Computed values

Ag1 Si1 Y1 (space group P63/mmc) by PET-OMat-S (machine-learned potential) -> VRH shear modulus G 49.79 GPa, polycrystalline Young's modulus (Hill) 125.0 GPa, C11 177.6 GPa, C12 74.04 GPa, C13 49.21 GPa, C33 104.3 GPa
zirconium(IV) sulfide (space group R-3m) by rev-vdW-DF2 -> VRH shear modulus G 18.00 GPa, polycrystalline Young's modulus (Hill) 46.29 GPa, C11 131.4 GPa, C12 27.18 GPa, C13 10.48 GPa
Ag1 Te2 Y1 (space group C2/m) by PET-OMAD-S (machine-learned potential) -> VRH shear modulus G 16.66 GPa, polycrystalline Young's modulus (Hill) 42.83 GPa, Poisson's ratio ν_H in the Hill approximation 0.285, longitudinal wave speed c_L in a polycrystal 2.943 km s⁻¹, transverse wave speed c_T in a polycrystalline solid 1.613 km s⁻¹, elastic Debye temperature θ_D 173.7 K
Ge1 O4 Sn1 (space group P-421m), superlattice, 2/2 stacking by HSE06 hybrid DFT -> VRH shear modulus G 120.8 GPa, polycrystalline Young's modulus (Hill) 307.5 GPa, Poisson's ratio ν_H in the Hill approximation 0.273, longitudinal wave speed c_L in a polycrystal 7.625 km s⁻¹, transverse wave speed c_T in a polycrystalline solid 4.260 km s⁻¹, elastic Debye temperature θ_D 642.3 K
Ag1 Al2 Li1 Te4 (space group I-42m) by PET-OMat-S (machine-learned potential) -> VRH shear modulus G 14.86 GPa, polycrystalline Young's modulus (Hill) 39.07 GPa, C11 47.56 GPa, C12 32.37 GPa, C13 26.59 GPa, C33 49.95 GPa
Ba1 Ca1 Li2 Sb2 (space group P-3m1) by PET-OMat-S (machine-learned potential) -> VRH shear modulus G 25.79 GPa, polycrystalline Young's modulus (Hill) 61.29 GPa, C11 71.98 GPa, C12 14.39 GPa, C13 16.20 GPa, C33 58.41 GPa
C2 Ge1 Sn3 (space group Imm2) by MACE-MPA-0 (machine-learned potential) -> VRH shear modulus G 34.89 GPa, polycrystalline Young's modulus (Hill) 92.91 GPa, Poisson's ratio ν_H in the Hill approximation 0.332, Vickers hardness H_V from an empirical formula 5.268 GPa, longitudinal wave speed c_L in a polycrystal 4.704 km s⁻¹, transverse wave speed c_T in a polycrystalline solid 2.361 km s⁻¹
Mo1 W1 (space group P4/nmm), superlattice, 4/4 stacking by EAM (force field) -> VRH shear modulus G 139.0 GPa, polycrystalline Young's modulus (Hill) 359.2 GPa, Poisson's ratio ν_H in the Hill approximation 0.292, longitudinal wave speed c_L in a polycrystal 5.668 km s⁻¹, transverse wave speed c_T in a polycrystalline solid 3.073 km s⁻¹, elastic Debye temperature θ_D 407.0 K
Fe3 Pt4 Si1 (space group I4/mmm) by PET-OMat-S (machine-learned potential) -> VRH shear modulus G 64.37 GPa, polycrystalline Young's modulus (Hill) 171.6 GPa, C11 222.3 GPa, C12 167.4 GPa, C13 125.9 GPa, C33 256.1 GPa
K1 La1 O6 Ti2 (space group C2/m) by SevenNet-0 (machine-learned potential) -> VRH shear modulus G 34.61 GPa, polycrystalline Young's modulus (Hill) 92.23 GPa, Poisson's ratio ν_H in the Hill approximation 0.333, longitudinal wave speed c_L in a polycrystal 6.226 km s⁻¹, transverse wave speed c_T in a polycrystalline solid 3.119 km s⁻¹, elastic Debye temperature θ_D 403.0 K
Al1 Ga2 In3 N6 (space group Pmm2) by PET-OMat-S (machine-learned potential) -> VRH shear modulus G 75.94 GPa, polycrystalline Young's modulus (Hill) 193.6 GPa, Poisson's ratio ν_H in the Hill approximation 0.275, Vickers hardness H_V from an empirical formula 11.47 GPa, longitudinal wave speed c_L in a polycrystal 6.349 km s⁻¹, transverse wave speed c_T in a polycrystalline solid 3.539 km s⁻¹
Cd1 Pb2 Sn1 Te4 (space group R-3m) by GGA-PBEsol -> VRH shear modulus G 20.27 GPa, polycrystalline Young's modulus (Hill) 53.35 GPa, C11 74.85 GPa, C12 32.72 GPa, C13 38.20 GPa, C33 66.68 GPa
Ca2GdIn9 (space group I4/mmm) by SevenNet-l3i5 (machine-learned potential) -> VRH shear modulus G 11.12 GPa, polycrystalline Young's modulus (Hill) 30.47 GPa, C11 55.74 GPa, C12 28.29 GPa, C13 33.36 GPa, C33 49.80 GPa
Al4 As2 Bi3 Ga1 (space group I-4m2) by PET-OMAD-S (machine-learned potential) -> VRH shear modulus G 24.33 GPa, polycrystalline Young's modulus (Hill) 62.57 GPa, C11 81.27 GPa, C12 24.87 GPa, C13 39.23 GPa, C33 69.46 GPa
Cd1 Mg1 O2 (space group R-3m) by r2SCAN meta-GGA -> VRH shear modulus G 77.62 GPa, polycrystalline Young's modulus (Hill) 199.7 GPa, C11 259.6 GPa, C12 96.86 GPa, C13 98.55 GPa
Ba4 P1 Pt1 (space group P2/m) by MACE-MPA-0 (machine-learned potential) -> VRH shear modulus G 5.28 GPa, polycrystalline Young's modulus (Hill) 13.47 GPa, Poisson's ratio ν_H in the Hill approximation 0.277, longitudinal wave speed c_L in a polycrystal 1.972 km s⁻¹, transverse wave speed c_T in a polycrystalline solid 1.096 km s⁻¹, elastic Debye temperature θ_D 99.41 K
Bi2SSe2 (space group C2/m) by DFT-LDA -> VRH shear modulus G 27.94 GPa, polycrystalline Young's modulus (Hill) 69.57 GPa, Poisson's ratio ν_H in the Hill approximation 0.245
Si7 Sn1 (space group I-42m) by GGA-PBEsol -> VRH shear modulus G 54.24 GPa, polycrystalline Young's modulus (Hill) 134.1 GPa, C11 139.3 GPa, C12 57.11 GPa, C13 57.55 GPa
InSnCu2 (space group P-3m1), 2 + 2 superlattice by PET-OMAD-S (machine-learned potential) -> VRH shear modulus G 26.51 GPa, polycrystalline Young's modulus (Hill) 71.95 GPa, Poisson's ratio ν_H in the Hill approximation 0.357, longitudinal wave speed c_L in a polycrystal 3.807 km s⁻¹, transverse wave speed c_T in a polycrystalline solid 1.796 km s⁻¹, elastic Debye temperature θ_D 228.7 K
Au3 Ga2 Mg4 Pt1 (space group C2) by PET-OMat-S (machine-learned potential) -> VRH shear modulus G 28.89 GPa, polycrystalline Young's modulus (Hill) 77.42 GPa, highest phonon frequency at q = 0 for the cell used in the calculation 266.9 1/cm, E_mix (ref. Mg2Pt2Ga and Mg2Au2Ga, both Immm) 0.753 meV/atom, Poisson's ratio ν_H in the Hill approximation 0.340, longitudinal wave speed c_L in a polycrystal 3.655 km s⁻¹
Co1 Mn1 Zn6 (space group Fm-3m) by MACE-MPA-0 (machine-learned potential) -> VRH shear modulus G 45.74 GPa, polycrystalline Young's modulus (Hill) 119.3 GPa, C11 130.3 GPa, C12 86.88 GPa, C44 74.90 GPa, Poisson's ratio ν_H in the Hill approximation 0.304